Simulation summary

rhombohedral Pa₃NaRb₄Se₈ (space group R-3m) | r2SCAN+rVV10 | band centre from the valence band top (filled shells, Se 4p): -3.38 eV
rhombohedral PaScPb₂S₆ (space group R3) | r2SCAN+rVV10 | band centre from the valence band top (filled shells, Pa 5f): -1.45 eV | electrons per atom (filled shells, S 3p): 4.6 | band centre from the valence band top (filled shells, S 3p): -2.03 eV
trigonal PbNaKCl₆ (space group P-31c) | r2SCAN+rVV10 | band centre from the valence band top (filled shells, Cl 3p): -0.88 eV
trigonal SnInRbBr₆ (space group P312) | r2SCAN+rVV10 | band centre from the valence band top (filled shells, Sn 5s): -4.68 eV | electrons per atom (filled shells, Sn 5p): 1.4 | electrons per atom (filled shells, Br 4p): 5.4 | band centre from the valence band top (filled shells, Br 4p): -2.11 eV
monoclinic Tl₂K₃Br₅ (space group C2/m) | r2SCAN+rVV10 | band centre from the valence band top (filled shells, Br 4p): -1.14 eV
trigonal Pb₄I₃Br₅ (space group P3m1) | r2SCAN+rVV10 | band centre from the valence band top (filled shells, Br 4p): -1.87 eV
K2Ag2US4 (space group C2/m) | r2SCAN | band centre from the valence band top (filled shells, U 5f): -0.95 eV | electrons per atom (filled shells, S 3p): 4.8 | band centre from the valence band top (filled shells, S 3p): -3.09 eV
trigonal Lu₃SCl₇ (space group P3m1) | r2SCAN+rVV10 | band centre from the valence band top (filled shells, Cl 3p): -2.08 eV
RbGe2SbCl8 (space group P-1) | r2SCAN+rVV10 | band centre from the valence band top (filled shells, Sb 5s): -7.48 eV | electrons per atom (filled shells, Sb 5p): 1.9 | electrons per atom (filled shells, Cl 3p): 5.4 | band centre from the valence band top (filled shells, Cl 3p): -2.56 eV
orthorhombic AuLaBaTeSe₂ (space group Cmcm) | r2SCAN+rVV10 | band centre from the valence band top (filled shells, Au 5d): -3.89 eV | electrons per atom (filled shells, Te 5s): 1.8 | band centre from the valence band top (filled shells, Te 5s): -10.90 eV | electrons per atom (filled shells, Te 5p): 4.8 | band centre from the valence band top (filled shells, Te 5p): -2.40 eV | electrons per atom (filled shells, Se 4p): 4.9
trigonal Cm₂GeCl₂ (space group P-3m1) | r2SCAN+rVV10 | band centre from the valence band top (filled shells, Ge 4p): -1.12 eV | electrons per atom (filled shells, Cl 3p): 5.3 | band centre from the valence band top (filled shells, Cl 3p): -5.07 eV
tetragonal Bi₂YbCaCs₂ (space group P-4m2) | r2SCAN+rVV10 | band centre from the valence band top (filled shells, Bi 6s): -10.71 eV | electrons per atom (filled shells, Bi 6p): 4.5 | band centre from the valence band top (filled shells, Bi 6p): -2.10 eV
monoclinic UAg₃S₄ (space group P2/c) | r2SCAN | band centre from the valence band top (filled shells, S 3p): -3.49 eV